Within HSE06, H_{i} in zeta-Nb2O5 (remark: further charges may be stable) is found to have a zero-phonon line (ZPL) for hole capture at q = 0 of 3.56 eV, a relaxation energy for hole capture in charge state 0 of 0.75 eV, a peak photon energy emitted if hole capture by the 0 charge state is radiative of 2.81 eV and an emission bandwidth at 300 K for hole capture by a center of charge 0 of 0.66 eV.
Interstitial Cu in monoclinic As2Se3 [P21/c] was studied in DD-RSH-CAM, where its E_ZPL (electron capture, initial charge +2) equals 1.96 eV, its relaxation energy for electron capture in charge state +2 equals 0.25 eV, its emission maximum assuming radiative electron capture by a center of charge +2 equals 1.72 eV and its 300 K emission peak width (FWHM) for capture of a CBM electron by the +2 charge state equals 0.27 eV.
Within r2SCAN with HSE06 band edges, S_{i} in niningerite (MgS) is found to have an E_ZPL (electron capture, initial charge +1) of 2.86 eV, a relaxation energy for electron capture in charge state +1 of 0.64 eV, an emission maximum assuming radiative electron capture by a center of charge +1 of 2.22 eV and a 300 K emission peak width (FWHM) for capture of a CBM electron by the +1 charge state of 0.47 eV.
Within r2SCAN+rVV10 with HSE06 band edges, O on P's site in Cd2Ge2As3P [C2] is found to have an E_ZPL (electron capture, initial charge 0) of 0.51 eV, a relaxation energy for electron capture in charge state 0 of 0.66 eV, a mean phonon energy ħω for electron capture at q = 0 of 7 meV, a lower limit on the Huang–Rhys factor for electron capture by a center of charge 0 of 93.2 and a classical barrier for nonradiative electron capture in the 0 charge state of 0.01 eV.
Within r2SCAN with HSE06 band edges, Zn vacancy in La2ZnPtO6 [P21/c] (remark: further charges may be stable) is found to have an E_ZPL (electron capture, initial charge -1) of 2.77 eV, a relaxation energy for electron capture in charge state -1 of 0.63 eV, a mean phonon energy ħω for electron capture at q = -1 of 63 meV, a lower limit on the Huang–Rhys factor for electron capture by a center of charge -1 of 10.0, a classical barrier for nonradiative electron capture in the -1 charge state of 1.81 eV and an emission maximum assuming radiative electron capture by a center of charge -1 of 2.14 eV.
F_{O} in beta-RbNdMo2O8 (Wyckoff 8d, x = 0.23, y = 0.41, z = 0.68) was studied in r2SCAN with HSE06 band edges, where its zero-phonon line (ZPL) for hole capture at q = 0 equals 3.89 eV, its relaxation energy for hole capture in charge state 0 equals 1.09 eV, its average phonon energy for hole capture in charge state 0 equals 75 meV, its lower-bound Huang-Rhys factor for capture of a hole by the defect with charge 0 equals 14.5, its classical activation energy for non-radiative capture of a hole by the defect with charge 0 equals 1.78 eV and its peak photon energy emitted if hole capture by the 0 charge state is radiative equals 2.79 eV.
Within r2SCAN with HSE06 band edges, O_{i} in BiInO3 [Pna2_1, #33] is found to have an E_ZPL (electron capture, initial charge +4) of 3.14 eV, a relaxation energy for electron capture in charge state +4 of 0.71 eV, a mean phonon energy ħω for electron capture at q = +4 of 52 meV, a lower limit on the Huang–Rhys factor for electron capture by a center of charge +4 of 13.7, a classical barrier for nonradiative electron capture in the +4 charge state of 2.08 eV and an emission maximum assuming radiative electron capture by a center of charge +4 of 2.43 eV.
Interstitial Cd in wurtzite CdSe [P63mc] was studied in r2SCAN+rVV10 with HSE06 band edges (remark: further charges may be stable), where its zero-phonon line (ZPL) for hole capture at q = +1 equals 1.33 eV, its relaxation energy for hole capture in charge state +1 equals 0.44 eV, its average phonon energy for hole capture in charge state +1 equals 15 meV, its lower-bound Huang-Rhys factor for capture of a hole by the defect with charge +1 equals 28.9, its classical activation energy for non-radiative capture of a hole by the defect with charge +1 equals 0.45 eV and its peak photon energy emitted if hole capture by the +1 charge state is radiative equals 0.89 eV.
Cl on O's site in high-temperature clinoenstatite (MgSiO3) [C2/c] (site 8f at 0.12 0.25 0.16) was studied in r2SCAN with HSE06 band edges (remark: further charges may be stable), where its zero-phonon line (ZPL) for hole capture at q = -1 equals 5.23 eV, its relaxation energy for hole capture in charge state -1 equals 1.90 eV, its average phonon energy for hole capture in charge state -1 equals 81 meV, its lower-bound Huang-Rhys factor for capture of a hole by the defect with charge -1 equals 23.3, its classical activation energy for non-radiative capture of a hole by the defect with charge -1 equals 1.46 eV and its peak photon energy emitted if hole capture by the -1 charge state is radiative equals 3.33 eV.
Within r2SCAN with HSE06 band edges, Mg_{Ca} in CaH2P2O7 [C2/c, #15] is found to have an E_ZPL (electron capture, initial charge +1) of 6.09 eV, a relaxation energy for electron capture in charge state +1 of 1.77 eV, a mean phonon energy ħω for electron capture at q = +1 of 97 meV, a lower limit on the Huang–Rhys factor for electron capture by a center of charge +1 of 18.2, a classical barrier for nonradiative electron capture in the +1 charge state of 2.64 eV and an emission maximum assuming radiative electron capture by a center of charge +1 of 4.32 eV.
Fe_{Zn} in BaZn(BO3)F [P-6, #174] was studied in r2SCAN with HSE06 band edges, where its zero-phonon line (ZPL) for hole capture at q = 0 equals 3.00 eV, its relaxation energy for hole capture in charge state 0 equals 1.29 eV, its average phonon energy for hole capture in charge state 0 equals 71 meV, its lower-bound Huang-Rhys factor for capture of a hole by the defect with charge 0 equals 18.2, its classical activation energy for non-radiative capture of a hole by the defect with charge 0 equals 0.57 eV and its peak photon energy emitted if hole capture by the 0 charge state is radiative equals 1.72 eV.
Within r2SCAN with HSE06 band edges, Vac_{V} in Mg2VN3 [Cmc2_1, #36] (remark: further charges may be stable) is found to have a zero-phonon line (ZPL) for hole capture at q = 0 of 2.10 eV, a relaxation energy for hole capture in charge state 0 of 0.59 eV, an average phonon energy for hole capture in charge state 0 of 102 meV, a lower-bound Huang-Rhys factor for capture of a hole by the defect with charge 0 of 5.8, a classical activation energy for non-radiative capture of a hole by the defect with charge 0 of 0.96 eV and a peak photon energy emitted if hole capture by the 0 charge state is radiative of 1.51 eV.
Within r2SCAN with HSE06 band edges, V_{O} in scheelite-type KIO4 (remark: further charges may be stable) is found to have an E_ZPL (electron capture, initial charge +1) of 3.20 eV, a relaxation energy for electron capture in charge state +1 of 0.69 eV, a mean phonon energy ħω for electron capture at q = +1 of 45 meV, a lower limit on the Huang–Rhys factor for electron capture by a center of charge +1 of 15.3, a classical barrier for nonradiative electron capture in the +1 charge state of 2.31 eV and an emission maximum assuming radiative electron capture by a center of charge +1 of 2.52 eV.
Within r2SCAN with HSE06 band edges, Cl on O's site in Rb2WO4 [C2/m] (site 8j at 0.14 0.27 0.08) (remark: further charges may be stable) is found to have a zero-phonon line (ZPL) for hole capture at q = 0 of 4.14 eV, a relaxation energy for hole capture in charge state 0 of 1.49 eV, an average phonon energy for hole capture in charge state 0 of 48 meV, a lower-bound Huang-Rhys factor for capture of a hole by the defect with charge 0 of 31.2, a classical activation energy for non-radiative capture of a hole by the defect with charge 0 of 1.17 eV and a peak photon energy emitted if hole capture by the 0 charge state is radiative of 2.65 eV.
V_{Al} in Sr2TbAlSe5 [Cmc2_1, #36] was studied in r2SCAN+rVV10 with HSE06 band edges (remark: further charges may be stable), where its E_ZPL (electron capture, initial charge -2) equals 0.58 eV, its relaxation energy for electron capture in charge state -2 equals 0.39 eV, its mean phonon energy ħω for electron capture at q = -2 equals 17 meV, its lower limit on the Huang–Rhys factor for electron capture by a center of charge -2 equals 22.7 and its classical barrier for nonradiative electron capture in the -2 charge state equals 0.02 eV.
Interstitial Sr in Sr3B2S6 [C2/c] was studied in r2SCAN with HSE06 band edges (remark: further charges may be stable), where its zero-phonon line (ZPL) for hole capture at q = +1 equals 2.05 eV, its relaxation energy for hole capture in charge state +1 equals 0.62 eV, its average phonon energy for hole capture in charge state +1 equals 37 meV, its lower-bound Huang-Rhys factor for capture of a hole by the defect with charge +1 equals 16.8, its classical activation energy for non-radiative capture of a hole by the defect with charge +1 equals 0.82 eV and its peak photon energy emitted if hole capture by the +1 charge state is radiative equals 1.43 eV.
Within r2SCAN with HSE06 band edges, interstitial V in brannerite-type ZnV2O6 [C2/m] (remark: further charges may be stable) is found to have a zero-phonon line (ZPL) for hole capture at q = +3 of 1.94 eV, a relaxation energy for hole capture in charge state +3 of 0.66 eV, an average phonon energy for hole capture in charge state +3 of 68 meV, a lower-bound Huang-Rhys factor for capture of a hole by the defect with charge +3 of 9.7, a classical activation energy for non-radiative capture of a hole by the defect with charge +3 of 0.62 eV and a peak photon energy emitted if hole capture by the +3 charge state is radiative of 1.28 eV.
Re_{Si} in 3C-SiC was studied in DD-RSH-CAM, where its E_ZPL (electron capture, initial charge +2) equals 2.18 eV, its relaxation energy for electron capture in charge state +2 equals 0.35 eV, its mean phonon energy ħω for electron capture at q = +2 equals 98 meV, its lower limit on the Huang–Rhys factor for electron capture by a center of charge +2 equals 3.5, its classical barrier for nonradiative electron capture in the +2 charge state equals 2.40 eV and its emission maximum assuming radiative electron capture by a center of charge +2 equals 1.83 eV.
Within r2SCAN+rVV10 with HSE06 band edges, Ni on Ga's site in CaGa2Se4 [I422] is found to have an E_ZPL (electron capture, initial charge 0) of 1.68 eV, a relaxation energy for electron capture in charge state 0 of 0.51 eV, a mean phonon energy ħω for electron capture at q = 0 of 15 meV, a lower limit on the Huang–Rhys factor for electron capture by a center of charge 0 of 33.2, a classical barrier for nonradiative electron capture in the 0 charge state of 0.67 eV and an emission maximum assuming radiative electron capture by a center of charge 0 of 1.17 eV.
Within r2SCAN with HSE06 band edges, Se_{Ge} in Ag2BeGeSe4 [I-4, #82] (remark: further charges may be stable) is found to have a zero-phonon line (ZPL) for hole capture at q = -1 of 1.27 eV, a relaxation energy for hole capture in charge state -1 of 0.48 eV, an average phonon energy for hole capture in charge state -1 of 13 meV, a lower-bound Huang-Rhys factor for capture of a hole by the defect with charge -1 of 37.0, a classical activation energy for non-radiative capture of a hole by the defect with charge -1 of 0.33 eV and a peak photon energy emitted if hole capture by the -1 charge state is radiative of 0.79 eV.
Mg vacancy in MgZnSe2 [Pmn21] was studied in r2SCAN+rVV10 with HSE06 band edges, where its E_ZPL (electron capture, initial charge -1) equals 1.48 eV, its relaxation energy for electron capture in charge state -1 equals 0.40 eV, its mean phonon energy ħω for electron capture at q = -1 equals 26 meV, its lower limit on the Huang–Rhys factor for electron capture by a center of charge -1 equals 15.0, its classical barrier for nonradiative electron capture in the -1 charge state equals 0.75 eV and its emission maximum assuming radiative electron capture by a center of charge -1 equals 1.09 eV.
Within r2SCAN with HSE06 band edges, Li_{Zn} in alpha-ZnP2O6 (remark: further charges may be stable) is found to have an E_ZPL (electron capture, initial charge 0) of 5.38 eV, a relaxation energy for electron capture in charge state 0 of 1.52 eV, a mean phonon energy ħω for electron capture at q = 0 of 101 meV, a lower limit on the Huang–Rhys factor for electron capture by a center of charge 0 of 15.1, a classical barrier for nonradiative electron capture in the 0 charge state of 2.46 eV and an emission maximum assuming radiative electron capture by a center of charge 0 of 3.86 eV.
W vacancy in W3Te2Se4 [P-6m2] (site 1a at 0 0 0) was studied in r2SCAN+rVV10 with HSE06 band edges, where its E_ZPL (electron capture, initial charge +1) equals 0.68 eV, its relaxation energy for electron capture in charge state +1 equals 0.02 eV, its emission maximum assuming radiative electron capture by a center of charge +1 equals 0.66 eV and its 300 K emission peak width (FWHM) for capture of a CBM electron by the +1 charge state equals 0.08 eV.
Li_{i} in monazite-type BiPO4 was studied in r2SCAN with HSE06 band edges (remark: further charges may be stable), where its zero-phonon line (ZPL) for hole capture at q = 0 equals 4.60 eV, its relaxation energy for hole capture in charge state 0 equals 1.45 eV, its average phonon energy for hole capture in charge state 0 equals 50 meV, its lower-bound Huang-Rhys factor for capture of a hole by the defect with charge 0 equals 29.1, its classical activation energy for non-radiative capture of a hole by the defect with charge 0 equals 1.73 eV and its peak photon energy emitted if hole capture by the 0 charge state is radiative equals 3.16 eV.